- In2WO6(01-11) [P321]: r2SCAN surface energy 1.1 J/m2